{"compound": "In₈GaPb₂", "space_group": "C2/m", "method": "DFT (r2SCAN)", "magnetic moment [μB/formula unit]": 0.00}
{"compound": "Mg₂WO₅", "space_group": "Cmcm", "method": "DFT (r2SCAN)", "magnetic moment [μB/formula unit]": 0.00}